Calculated properties

Task: estimate the CHGNet 0.3.0 (machine-learned potential) result for the gallium aluminum nitride GaAlN2 (space group R3m).
Answer: unit cell volume (hexagonal axes) 267.8 Å³ and number of atoms in the cell 24

Task: estimate the rev-vdW-DF2 result for ZnBr2 (zinc(II) bromide) (space group P-3m1).
Answer: unit cell volume 75.89 Å³ and number of atoms in the cell 3

Task: estimate the SevenNet-0 (machine-learned potential) result for Sn5Ge4Si (space group Cm).
Answer: unit cell volume 590.2 Å³ and number of atoms in the cell 20

Task: estimate the TM result for the Mg-Pt-Ni-In compound MgPtNiIn (space group F-43m).
Answer: unit cell volume (Z = 4) 246.5 Å³

Task: estimate the HSE06 result for the cesium sodium sulfide CsNaS2 (space group Imm2).
Answer: unit cell volume 307.3 Å³, number of formula units Z 2 and volume per atom 38.41 Å³

Task: estimate the PBEsol result for RhPd2In6 (space group P-3m1).
Answer: unit cell volume 190.4 Å³, number of atoms in the cell 9 and volume per atom 21.15 Å³

Task: estimate the r2SCAN result for the Ca-Mg-Co compound CaMg14Co (space group Pm).
Answer: unit cell volume (16 atoms) 362.4 Å³

Q: What does r2SCAN+rVV10 give for the Au-Ag-In compound AuAg2In (space group I4/mmm)?
A: The unit cell volume (Z = 2) is 143.9 Å³.

Q: What does r2SCAN give for BaPbBr3Cl (space group Pmc21)?
A: The unit cell volume is 379.0 Å³ and the number of formula units Z is 2.

Task: estimate the r2SCAN result for SrRb2P4O12 (space group I-4).
Answer: unit cell volume (38 atoms) 595.8 Å³

Task: estimate the r2SCAN result for the indium aluminum gallium phosphide In3AlGa2P6 (space group C2/m).
Answer: unit cell volume (24 atoms) 446.9 Å³ and volume per atom 18.62 Å³

Task: estimate the HSE06 result for Cu2ZnSnS4 (space group Pmn21).
Answer: unit cell volume (Z = 2) 323.5 Å³

Q: What does LDA give for the cesium calcium lanthanum chloride CsCaLaCl6 (space group P312) (remark: doubtful: it relaxed to a cell whose proportions differ from the given one's by over 8%)?
A: The unit cell volume (Z = 1) is 303.1 Å³ and the volume per atom is 33.68 Å³.

Q: What does HSE12s give for Ca3Ta2O3Se4 (space group P63)?
A: The unit cell volume (24 atoms) is 485.0 Å³.

Task: estimate the PET-MAD-S 1.6 (machine-learned potential) result for the potassium silver fluoride K2AgF5 (space group P4/mmm).
Answer: unit cell volume 142.6 Å³ and number of atoms in the cell 8

Task: estimate the rev-vdW-DF2 result for 4Hc-tantalum(IV) selenide.
Answer: unit cell volume 263.0 Å³ and number of atoms in the cell 12

Q: What does SevenNet-l3i5 (machine-learned potential) give for the aluminum vanadium oxide Al3VO6 (space group R-3)?
A: The unit cell volume (hexagonal axes) is 554.7 Å³ and the number of formula units Z is 6.

Task: estimate the r2SCAN+U result for the thallium manganese chromium oxide TlMnCrO6 (space group C2).
Answer: unit cell volume (18 atoms) 198.7 Å³

Task: estimate the r2SCAN result for Hf8TeSeS2 (space group Imm2).
Answer: unit cell volume 498.3 Å³ and number of atoms in the cell 24

Task: estimate the SevenNet-l3i5+D3(BJ) (machine-learned potential) result for ZrSi3O8 (space group C222).
Answer: unit cell volume (Z = 2) 240.9 Å³ and volume per atom 10.04 Å³

Q: What does PBEsol give for In2SnSe (space group Amm2)?
A: The unit cell volume is 1043 Å³ and the number of formula units Z is 8.

Q: What does PBEsol give for the Sc-Mg-Hg-Cd compound Sc2Mg2HgCd3 (space group R3m)?
A: The unit cell volume (hexagonal axes, 24 atoms) is 486.0 Å³.

Q: What does r2SCAN give for the cesium sodium silver hydride Cs3NaAg2H6 (space group P-3m1)?
A: The unit cell volume is 284.8 Å³ and the number of formula units Z is 1.

Q: What does r2SCAN give for the lithium gallium silicide Li7GaSi2 (space group R-3m)?
A: The unit cell volume (hexagonal axes) is 878.4 Å³, the number of atoms in the cell is 60 and the volume per atom is 14.64 Å³.

Q: What does r2SCAN give for SnC5Si2 (space group I-4)?
A: The unit cell volume (Z = 2) is 164.3 Å³.

Task: estimate the PBEsol result for the barium calcium lead oxide BaCaPb2O6 (space group P4/mmm).
Answer: unit cell volume 152.7 Å³ and number of formula units Z 1

Task: estimate the revTPSS result for LaYSb2 (space group P4/mmm).
Answer: unit cell volume 127.4 Å³, number of atoms in the cell 4 and volume per atom 31.85 Å³

Q: What does r2SCAN+rVV10 give for the cesium indium iodide CsInI4 (space group P2_1/c)?
A: The unit cell volume is 1100 Å³ and the number of atoms in the cell is 24.

Q: What does PBEsol give for Cd2STe (space group R-3m)?
A: The unit cell volume (hexagonal axes) is 280.1 Å³ and the number of atoms in the cell is 12.

Task: estimate the mBEEF result for the Nb-Ir-Ga compound NbIrGa5 (space group P4/mmm).
Answer: unit cell volume 112.2 Å³ and number of formula units Z 1

Q: What does HSE06 give for MgIn2Se4 (magnesium indium selenide) (space group I-42m)?
A: The unit cell volume is 404.5 Å³ and the number of atoms in the cell is 14.

Task: estimate the PET-OMAD-S (machine-learned potential) result for h-ZrRuP (space group P-62m).
Answer: unit cell volume (Z = 3) 134.1 Å³